O<sub>6</sub>Ti<sub>2</sub>Zr (space group Cm) was studied in DFT (r2SCAN) (remark: signs depend on the cell's orientation), where its piezoelectric tensor component e<sub>31</sub> equals 0.50 C/m², its piezoelectric tensor component e<sub>32</sub> equals 0.70 C/m², its piezoelectric tensor component e<sub>33</sub> equals 0.99 C/m² and its piezoelectric tensor component e<sub>35</sub> equals 0.67 C/m².